Calculated properties

crystal & symmetry & case & theory & remark & result & experiment \\
\hline
InGeSe & R-3m & - & HSE & - & HSE06 band gap of the free-standing monolayer 1.42 eV & - \\
BeAg2SnSe4 & I-4 & - & r²SCAN & - & heat of formation -0.45 eV/atom & - \\
W3GaC2 & P63/mmc & - & r²SCAN & - & lattice constant a 3.065 Å; c 18.28 Å; mass per unit volume 14.41 g/cc; mean distance to the closest neighbouring atom 2.232 Å; minimum distance from C to its nearest neighbors 2.108 Å; maximum first-shell bond length around carbon 2.191 Å & - \\
Bi$_{2}$PdF$_{8}$ & #12 & - & r2SCAN+rVV10 & - & volume per atom 12.9 A^3/atom & - \\
La3SbO3 & C2/m & - & r²SCAN & - & specific heat capacity at constant volume c$_{V}$ (T = 298 K) 0.269 J/g·K & - \\
LaAg$_{2}$IrO$_{6}$ & #14 & 193Ir Mössbauer parameters & r²SCAN & - & chemical isomer shift of Ir relative to iridium metal 1.06 mm/s & - \\
UW$_{2}$Se$_{6}$ & #8 & - & HSE06+D3 & the magnetic order is undecided & total magnetic moment per atom 0.00 μB/atom & - \\
In$_{3}$Al$_{4}$AsBi$_{6}$ & #160 & - & PET-OMAD-S (machine-learned potential) & - & heat of formation 0.07 eV/atom & - \\
Pm-3m ScAl3(111) on P41212 SiO2(101) & - & - & r2SCAN+rVV10 with HSE06 band edges & this method failed a lab check: a barrier's change between two metals on one substrate & E$_{c}$ − E$_{F}$ at the interface 2.38 eV; E$_{F}$ − E$_{v}$ at the interface 5.17 eV & - \\
RbNpGeO$_{5}$ & #15 & - & r²SCAN & - & spacing between the uppermost valence band and the next one of like spin 0.00 eV & - \\
Ru$_{3}$AuAl$_{4}$ & #47 & - & r²SCAN & metallic, and in good metals electrons carry most of the heat & carrier thermal conductivity at 300 K according to the Wiedemann–Franz law 180 W/(m K); K/μ 1.72; compressional wave velocity 6.27 km s⁻¹; transverse speed of sound 3.59 km s⁻¹; average elastic wave velocity v$_{m}$ 3.99 km s⁻¹; Debye temperature (Θ$_{D}$) 496 K; lower limit of lattice thermal conductivity 1.3 W/(m K) & - \\
Zn5TeSe4 & I-4m2 & Te on Zn's site, site 4e at 0 0 0.19, in the growth that favours it most & r2SCAN with HSE06 band edges & further charges may be stable & defect formation energy of the +2 charge state for E$_{F}$ at the valence band edge 1.12 eV; defect formation energy of the +1 charge state for E$_{F}$ at the valence band edge 1.47 eV; defect formation energy of the 0 charge state for E$_{F}$ at the valence band edge 2.16 eV; defect formation energy of the -1 charge state for E$_{F}$ at the valence band edge 3.97 eV; defect formation energy of the -2 charge state for E$_{F}$ at the valence band edge 5.77 eV & - \\
LaIrAl$_{6}$ & #123 & - & r²SCAN & - & modulus of elasticity in shear 56.7 GPa; elastic modulus 142 GPa; Poisson's ratio ν 0.26; mass per unit volume 5.28 g/cc; bulk modulus 96.8 GPa; A$_{U}$ 0.03 & - \\
P41212 SiO2(101) on P63/mmc MoSe2(0001) & - & - & r2SCAN+rVV10 & - & W$_{sep}$ 0.345 J/m2; shortest interatomic distance across the interface 2.60 Å; interface dipole potential 1.95 eV & - \\
HfMo$_{2}$Si$_{2}$C$_{5}$ & #160 & - & r²SCAN & - & heat of formation 0.15 eV/atom & - \\
C$_{22}$H$_{24}$N$_{4}$NiO$_{8}$ & #2 & - & r2SCAN+rVV10 & - & VBM offset between the two spin channels 0.12 eV; energy of the other spin channel's band edge above the conduction band minimum 0.02 eV & - \\
chalcopyrite AgInSe$_{2}$ & - & on the r2SCAN+rVV10 structure & GLLB-SC & - & calculated bandgap 0.64 eV & band gap 1.25 eV (chalcopyrite) \\
BaNiSi & #129 & - & r2SCAN+rVV10 & - & Ba 5d contribution to N(E$_{F}$) in states per eV per Ba atom 0.53; Ni 3d contribution to N(E$_{F}$) in states per eV per Ni atom 0.47; Si 3p contribution to N(E$_{F}$) in states per eV per Si atom 0.34 & - \\
Ca$_{3}$La$_{3}$Si$_{4}$ & #38 & - & r²SCAN & - & optical absorption per unit volume of a small spherical particle in water between 400 and 700 nm 16 μm²/μm³; optical absorption per unit volume of a small spherical particle in water between 700 and 1350 nm 4.0 μm²/μm³ & - \\
MnHfTiO$_{6}$ & #102 & - & r2SCAN+U and HSE06 & - & frequency of the most intense IR-active phonon 268 cm⁻¹; integrated IR intensity (strongest peak) 4008 km/mol; total infrared absorption intensity 15580 km/mol; maximum polar LO phonon wavenumber 789 cm⁻¹ & - \\
YO glass (atomic ratio Y:O = 40:60) & - & holes trapped by the film itself, mean over sites & HSE & this method failed its lab check; a learned potential made the glass & double donor level (+2/+1) above E$_{v}$ 1.52 eV; double donor level (+2/+1) below E$_{c}$ 3.67 eV; donor level (+1/0) above E$_{v}$ 0.88 eV; donor ionization energy (+1/0) 4.32 eV; transition level (+2/0) above E$_{v}$ 1.20 eV; transition level (+2/0) below E$_{c}$ 4.00 eV & - \\
Ti$_{2}$MnIn(110) surface & #123 & 4.3 Å film & MACE-MPA-0 (machine-learned potential) & - & γ$_{surf}$ 1.53 J/m2 & - \\
Rb$_{2}$VPN$_{4}$ & #216 & - & r²SCAN & - & total magnetic moment per atom 0.00 μB/atom & - \\
Ag$_{2}$GeS$_{3}$ & #9 & - & r2SCAN shifted to the HSE06 gap & - & principal refractive index at 589 nm (12° from a) 2.82; index of refraction at 589 nm for light polarized 27° from the c-axis 2.99; RI at 589 nm (along b) 3.03 & - \\